Computed values

Ba2RhIrO6 in C2/m, 193Ir Mössbauer spectrum
functional: r²SCAN
average isomer shift relative to Ir metal: -0.43 mm/s

SnGeAsP in P3m1
functional: r2SCAN+rVV10
B_0: 46 GPa

Al₄KNa₃S₆ in C2/m, #12
functional: evGW0
calculated energy gap: 3.98 eV

C15 Co₂Ti, T/K = 600
functional: r²SCAN
3rd-order/2nd-order force ratio in percent for thermal displacements with classical statistics: 18
% of heat-carrying phonon scattering from 4ph processes: 14
tunnelling contribution as a percentage of thermal conductivity: 7

cerussite (CO₃Pb)
functional: r²SCAN
11 component of the elastic stiffness tensor in Voigt notation: 67.4 GPa
12 component of the elastic stiffness tensor in Voigt notation: 42.5 GPa
13 component of the elastic stiffness tensor in Voigt notation: 51.1 GPa
22 component of the elastic stiffness tensor in Voigt notation: 134 GPa
23 component of the elastic stiffness tensor in Voigt notation: 70.5 GPa
33 component of the elastic stiffness tensor in Voigt notation: 106 GPa

NiP₂Ta in Pnma, #62
functional: r²SCAN
V_zz at the Ta nucleus: -4.69 ×10²¹ V/m²
EFG asymmetry (Ta): 0.89
magnitude of the Ta quadrupole coupling constant: 359 MHz
maximum tantalum nuclear quadrupole resonance (NQR) frequency: 70.5 MHz
V_zz at the Ni nucleus: -2.67 ×10²¹ V/m²
EFG asymmetry (Ni): 0.45

CdInPS in R3m, #160, P_S defect
functional: r2SCAN+rVV10 with HSE06 band edges
unpaired electron number in the q = 0 state: 1
unpaired electron number in the q = -1 state: 0.00

Cl₆CoCsPu in C2, #5
functional: r2SCAN+U
volume: 34.6 Å³/atom

Ba2In4GaAl3 in P-4m2
functional: r²SCAN
volume: 26.7 Å³/atom

LaPt₄Si in Cmmm, #65
functional: v2-sregTM
reflectance R at λ = 589 nm: 60.72 %
real part of the complex refractive index at 589 nm: 2.687
extinction coefficient κ (λ = 589 nm): 3.710
real part of the complex refractive index at 193 nm: 1.803
extinction coefficient κ (λ = 193 nm): 1.661

rutile GeO₂, V_O-Hᵢ
functional: r²SCAN
E_b (V_O²⁺ + Hᵢ⁺ -> (V_O-Hᵢ)³⁺, energy released on pairing): -0.50 eV

Mo₂Nb₃Pd in P4/mmm, #123
functional: BLYP
calculated energy gap: 0.00 eV

O₃W in P4̄2₁m, #113, W 4f7/2 core level
functional: HSE06
binding energy relative to the valence band maximum: 32.83 eV

La3PdSn3 in C2/m
functional: r²SCAN
La 5d projected DOS at the Fermi level (states/eV per La atom): 0.89
La 4f projected DOS at the Fermi level (states/eV per La atom): 0.062
Pd 4d projected DOS at the Fermi level (states/eV per Pd atom): 0.19
Sn 5s projected DOS at the Fermi level (states/eV per Sn atom): 0.020
Sn 5p projected DOS at the Fermi level (states/eV per Sn atom): 0.31

amorphous Si–O (33.3 at.% Si and 66.7 at.% O), holes trapped by the film itself, arithmetic mean over sites
functional: HSE06
remark: this method failed its lab check; a learned potential made the glass; HSE06 spreads holes too much in silica; often metastable
trap level E_t − E_v (2+/+): -1.05 eV
trap depth E_c − E_t (2+/+): 8.53 eV
trap level E_t − E_v (2+/0): -0.54 eV
trap depth E_c − E_t (2+/0): 8.02 eV

CsMg₄P₃ in P4/mmm, #123
functional: r2SCAN+rVV10
distance to the convex hull: 0.0 meV per atom
cohesive energy (E_coh): 3.15 eV/atom
ρ: 2.70 g/cc

Y2HfCo9 in R-3m
functional: r²SCAN
Y 4d projected DOS at the Fermi level (states/eV per Y atom): 0.39
Hf 5d projected DOS at the Fermi level (states/eV per Hf atom): 0.78
Co 3d projected DOS at the Fermi level (states/eV per Co atom): 1.19

Hf₁₂N₇Ti in R3̄, #148
functional: r²SCAN
calculated energy gap: 0.00 eV

LiAgRuH6 in P-6m2, on the lattice of LiInRuH6
functional: SCAN
density of states within about 0.2 eV of the Fermi energy: 0.284 states/eV per atom

Nb3Ag5 in P21/m
functional: r²SCAN
ρ: 9.65 g/cc
signed distance to the hull of all other phases (positive above): 18 meV per atom
cohesive energy (E_coh): 4.19 eV/atom
N(E_F): 0.69 per eV per atom

C10H7BF2 in P21/c
functional: r2SCAN+rVV10
calculated smallest direct gap: 2.67 eV

KNa2Cl3 in P-3m1
functional: GGA-PBEsol
calculated energy gap: 4.95 eV

AlSe₈Zr₄ in F4̄3m, #216
functional: r²SCAN
volume: 24.5 Å³/atom

NbMnB in Pmma
functional: r²SCAN
saturation magnetic polarisation J_s: 0.38 T
spin polarisation at the Fermi level: -31 %

AlPo in P6₃/mmc, #194
functional: r2SCAN+rVV10
distance to the convex hull: 12 meV per atom
cohesive energy (E_coh): 3.31 eV/atom
ρ: 5.81 g/cc
ΔE_f with SOC: -0.112 eV/atom

Hf(0001) in contact with LaScO₃(010)
functional: r2SCAN+rVV10 with HSE06 band edges
Schottky barrier height for electrons: 1.81 eV

GaO₂SbSe in P4mm, #99, biaxially strained by +1.5% in the (001) plane
functional: PBEsol+D3(BJ)
volume: 16.4 Å³/atom

LiNa₄O₆Re in C2/m, #12
functional: HSE06
calculated energy gap: 3.58 eV

BrF₃PdRbTl in Pm, #6
functional: GGA-PBEsol
B_0: 20 GPa

Ag₂InPt in I4̄m2, #119
functional: SevenNet-0 (machine-learned potential)
remark: doubtful: it relaxed to a cell whose proportions differ from the given one's by over 8%
lowest zone-center optical phonon frequency (negative if imaginary): 73.11 cm⁻¹

N₂WZn in P6₃/mmc, #194
functional: HSE06 with spin–orbit coupling
intrinsic a-axis conductivity normalised by the relaxation time τ at 600 K: 0.00073 ×10¹⁸ per Ω m s
intrinsic a-axis conductivity normalised by the relaxation time τ at 900 K: 0.028 ×10¹⁸ per Ω m s
intrinsic σ/τ along c at 600 K: 0.00085 ×10¹⁸ per Ω m s
intrinsic σ/τ along c at 900 K: 0.033 ×10¹⁸ per Ω m s

C2/m Pt3Si(11-1) on R-3 MgPSe3(0001)
functional: r2SCAN+rVV10
remark: this method failed a lab check: work of separation
work per unit area to separate the interface into two free surfaces: 0.86 J/m^2